Simulation summary

Q: What does rev-vdW-DF2 give for a sheet of Hf2TiS4Se2 (space group C2/m) (1 layer)?
A: The CBM depth below vacuum is 5.64 eV.

Task: estimate the HSE06 result for a half-Heusler LiCdAs(1 0 0) slab (space group F-43m) (a half-occupied layer of LiCd termination above As, from the bulk band edges).
Answer: CBM depth below vacuum 2.98 eV

Task: estimate the r²SCAN+rVV10 result for the (012) surface of Ba12FeSi3S20 (space group Pm) (ending in 2 Ba over 2 S, Ba2S2, 4 S, 2 Ba, Si2S2 and SiS2, from the bulk band edges).
Answer: CBM depth below vacuum 3.79 eV

Task: estimate the r2SCAN result for a calcite-type aluminum orthoborate(01-18) slab (space group R-3c) (O termination above AlBO, from the bulk band edges).
Answer: CBM depth below vacuum 1.15 eV

Task: estimate the BEEF-vdW result for a KNa2VSe4(1 0 0) slab (space group I-42m) (11.2 Å film).
Answer: CBM depth below vacuum 4.78 eV

Q: What does HSE06 give for a MgGa2SnN4(1 1 0) slab (space group I-42m) (MgSnN2 termination above Ga2N2, from the bulk band edges)?
A: The CBM depth below vacuum is 3.16 eV.

Q: What does r2SCAN give for a MgZnZrO4(1 0 1) slab (space group Imma) (a half-occupied layer of Mg termination above Zn, from the bulk band edges)?
A: The CBM depth below vacuum is 1.30 eV.

Q: What does r2SCAN give for an AlGeO3(0001) slab (space group P-31m) (Ge termination above 3 O, from the bulk band edges)?
A: The CBM depth below vacuum is 2.39 eV.

Q: What does HSE06 give for a Zn2OSe(1 0 2) slab (space group I-42d) (Zn termination above Zn2O2Se2, from the bulk band edges)?
A: The CBM depth below vacuum is 4.49 eV.

Q: What does HSE06 give for a CaAgF3(0 1 0) slab (space group Pnma) (F termination above Ca, from the bulk band edges)?
A: The CBM depth below vacuum is 2.64 eV.

Q: What does HISS give for a KSrRhH6(1 1 0) slab (space group F-43m) (5.4 Å film)?
A: The CBM depth below vacuum is 1.07 eV.

Task: estimate the HSE06 result for an alpha-selenium dioxide(1 1 0) slab (a half-occupied layer of O termination above Se, from the bulk band edges).
Answer: CBM depth below vacuum 3.32 eV